DFT results

compound & space group & system & functional & result \\
\hline
V2NaK3O7 & C2/m & - & DFT-r2SCAN & mean Bader charge (K) 0.86 e; mean Bader charge (Na) 0.89 e; mean Bader charge (V) 2.21 e; mean Bader charge (O) -1.13 e \\
ZrHf3Se6Te2 & P2/m & - & r²SCAN+D3(BJ) & lattice constant a 6.597 Å; lattice constant b 3.795 Å; lattice constant c 12.87 Å; density 6.986 g/cm³; mean distance to the nearest neighbour 2.708 Å; β of the conventional cell 90.02 ° \\
In3AuO6 & P-1 & - & DFT-r2SCAN & volume 12.4 Å³/atom \\
Ta4Co3Se12 & P-1 & - & r²SCAN+rVV10 & calculated band gap 0.14 eV \\
CuBaSi2P3 & P2_1/m & - & DFT-r2SCAN & volume 21.9 Å³/atom \\
IrInBaO6 & P312 & - & DFT-r2SCAN & plasma frequency 0.78 eV; rms Fermi velocity 0.81 ×10⁵ m/s; resistivity times mean free path 71.6 ×10⁻¹⁶ Ω m²; lowest plasma frequency 0.64 eV; highest plasma frequency 0.85 eV; resistivity times mean free path along best axis 64.8 ×10⁻¹⁶ Ω m² \\
Cu2InAlTe4 & I-4 & Sn on In's site, in the growth that favours it most & r²SCAN+rVV10 with HSE06 band edges & formation energy with Fermi level in mid gap 0.74 eV \\
Cu2Sm2Ba4O9 & P-4n2 & - & r²SCAN+U & net moment without 4f moments 0.00 μB per formula unit \\
NiGaO3 & P63/mmc & +1% biaxial strain in the (11-20) plane & rev-vdW-DF2 & calculated band gap 0.00 eV \\
Cu3Ni13 & Amm2 & - & DFT-r2SCAN & magnetisation 0.60 T; spin polarisation at Fermi level -74 % \\
Au2KRbF8 & I-4 & - & DFT-r2SCAN & volume 16.7 Å³/atom \\
ZnCu2Ni & C2/m & - & DFT-r2SCAN & plasma frequency 6.79 eV; rms Fermi velocity 7.73 ×10⁵ m/s; resistivity times mean free path 8.46 ×10⁻¹⁶ Ω m²; lowest plasma frequency 5.95 eV; highest plasma frequency 7.46 eV; resistivity times mean free path along best axis 7.51 ×10⁻¹⁶ Ω m² \\
PuLaRb2Te4 & P2/m & - & r²SCAN+rVV10 & energy of formation -1.60 eV/atom \\
CdZnSe2 & P-4m2 & - & r²SCAN+rVV10 & rms displacement along one axis at 298 K (Cd) 0.135 Å; rms displacement along one axis at 298 K (Zn) 0.127 Å; rms displacement along one axis at 298 K (Se) 0.114 Å \\
layered perovskite In2La2BaO7 & - & - & DFT-r2SCAN & highest polar longitudinal frequency 667 cm-1 \\
SrNiPdIn5 & Imm2 & - & DFT-r2SCAN & permittivity at 633 nm (ε1) -8.0; permittivity at 633 nm (ε2) 21 \\